First-principles data

Within optB86b-vdW, PdIr [P4/mmm] is found to have a volume of the unit cell of 29.11 Å³, a number of atoms in the cell of 2 and a volume per atom of 14.55 Å³.

Zn<sub>4</sub>Au<sub>4</sub>Y<sub>2</sub>CaSr [C2/m] was studied in HSE, where its volume of the unit cell equals 545.2 Å³ and its number of atoms in the cell equals 24.

Within GGA-PBE, uranium trisilicide [Pm-3m] is found to have a volume of the unit cell (4 atoms) of 65.20 Å³.

AuCu<sub>4</sub>Sc [F-43m] was studied in LDA, where its volume of the unit cell (24 atoms) equals 314.2 Å³.

Pt<sub>6</sub>Rh<sub>5</sub>Nb [Immm] was studied in r²SCAN, where its volume of the unit cell equals 354.5 Å³ and its number of atoms in the cell equals 24.

Within LDA, cubic magnesium metasilicate perovskite is found to have a volume of the unit cell (Z = 1) of 42.14 Å³ and a volume per atom of 8.429 Å³.

Within r²SCAN, dimagnesium titanate [I-42d] is found to have a volume of the unit cell (Z = 4) of 353.0 Å³ and a volume per atom of 12.61 Å³.

AlGaInP<sub>3</sub> [Cm] was studied in PET-OMat-S (machine-learned potential), where its volume of the unit cell (12 atoms) equals 270.7 Å³.

ZnSnGe<sub>2</sub>N<sub>4</sub> [Cm] was studied in LDA, where its volume of the unit cell equals 210.1 Å³, its number of formula units Z equals 2 and its volume per atom equals 13.13 Å³.

Sc<sub>2</sub>Al<sub>2</sub>C<sub>2</sub>Sn [R3m] was studied in r²SCAN, where its volume of the unit cell (hexagonal axes, Z = 3) equals 365.7 Å³.

Within GGA-PBEsol, CrSr<sub>2</sub>GeO<sub>6</sub> [Fm-3m] is found to have a volume of the unit cell (Z = 4) of 441.0 Å³.

Within PET-OMat-S (machine-learned potential), nickel(II) pyrovanadate [C2/c] (remark: not the ground state) is found to have a volume of the unit cell (Z = 4) of 611.5 Å³.

Within r²SCAN, W<sub>2</sub>Ce<sub>2</sub>Si<sub>2</sub>C [C2/m] is found to have a volume of the unit cell (Z = 2) of 261.7 Å³.

Pd<sub>5</sub>CuLa<sub>2</sub>S<sub>8</sub> [Pmmm] was studied in GGA-PBEsol, where its volume of the unit cell (32 atoms) equals 594.2 Å³.

Co4Ni [Immm] was studied in EAM (force field), where its volume of the unit cell (10 atoms) equals 116.5 Å³ and its volume per atom equals 11.65 Å³.

NaCuZnSnS4 [I-4] was studied in HSE, where its volume of the unit cell (Z = 2) equals 358.5 Å³.